## Zr$_4$AlN$_2$ (Cmcm, No. 63)
a learned potential, quasi-harmonic to first order, on a structure that the potential relaxed and DFT didn't results
average linear thermal expansion coefficient at room temperature (machine-learning potential): 6.4 ×10⁻⁶ K⁻¹
average linear CTE (300–1000 K, MLIP): 7.3 ×10⁻⁶ K⁻¹
Grüneisen γ (300 K, ML potential): 1.47
MLIP-predicted isochoric thermal pressure coefficient at room temperature: 3.27 MPa/K
a-axis CTE at room temperature (MLIP): 6.6 ×10⁻⁶ K⁻¹
linear thermal expansion coefficient along the b axis at room temperature from a machine-learned potential: 6.5 ×10⁻⁶ K⁻¹